Crystal  Space group  System  Method  Remark  Result
Mg₀.₂₅Cu₀.₇₅WO₄  P2/c  random solid solution  r2SCAN  The cell didn't keep the structure that is given, since it was strained by 6%, so its values are those of a distorted form  alloy formation energy relative to the end members 6.5 meV/atom; ΔH_mix/[x(1 − x)] 0.209 eV per shared site; density ρ 7.58 g/cm3
ZrV₀.₂₅Mn₀.₇₅P  Pnma  random solid solution  r2SCAN  -  alloy formation energy relative to the end members 17.5 meV/atom; ΔH_mix/[x(1 − x)] 0.280 eV per shared site; net spin moment ms 0.58 μB/atom; density ρ 6.46 g/cm3; volume in excess of the Vegard's law prediction 1.1 %